Computed values

Q: What does r2SCAN+rVV10 give for Cs2TeSe2S2 [C2/m]?
A: The unit cell volume (Z = 4) is 932.1 Å³.

Q: What does PET-OMAD-S (machine-learned potential) give for Be2C3 [Pnnm]?
A: The conventional cell volume is 79.44 Å³, the number of atoms in the cell is 10 and the volume per atom is 7.944 Å³.

Q: What does r²SCAN give for AuGaS2 [P-3m1]?
A: The conventional cell volume (4 atoms) is 71.67 Å³.

Task: estimate the r²SCAN result for Ta5Ir3O [P6_3/mcm].
Answer: cell volume (Z = 2) 274.3 Å³

Q: What does GGA-PBE give for CaThAs2S2 [Pm]?
A: The unit-cell volume (Z = 1) is 137.5 Å³.

Q: What does PBE+D3(BJ) give for InS [C2/m]?
A: The unit cell volume is 182.9 Å³, the number of atoms in the cell is 8 and the volume per atom is 22.87 Å³.

Q: What does r²SCAN give for zinc-blende CdSe [F-43m]?
A: The conventional cell volume is 229.9 Å³ and the number of formula units Z is 4.

Task: estimate the PET-OMat-S (machine-learned potential) result for Cd4Hg4Te7Se [P3m1].
Answer: unit cell volume 572.6 Å³ and number of formula units Z 1

Task: estimate the r²SCAN result for CaAuZn3 [Cmcm].
Answer: volume of the unit cell 383.8 Å³ and number of atoms in the cell 20

Q: What does GGA-PBEsol give for Ta5TiIn2 [I4/mmm]?
A: The conventional cell volume (16 atoms) is 290.4 Å³ and the volume per atom is 18.15 Å³.

Task: estimate the PET-OMat-S (machine-learned potential) result for WTiAl10 [P312].
Answer: unit-cell volume (12 atoms) 189.4 Å³

Q: What does GGA-PBE give for YAl2N3 [P-3m1]?
A: The conventional cell volume is 63.10 Å³ and the number of formula units Z is 1.

Q: What does GGA-PBEsol give for Na3Au [Fm-3m]?
A: The unit cell volume is 377.5 Å³, the number of atoms in the cell is 16 and the volume per atom is 23.59 Å³.

Task: estimate the r²SCAN result for ScRh4In3 [I4/mmm].
Answer: volume of the conventional unit cell 262.2 Å³ and number of atoms in the cell 16

Task: estimate the SCAN result for KNa3Te2O6 [P-3].
Answer: conventional cell volume 192.4 Å³ and number of formula units Z 1

Q: What does GGA-PBE give for fcc Pt?
A: The conventional cell volume is 62.50 Å³ and the number of atoms in the cell is 4.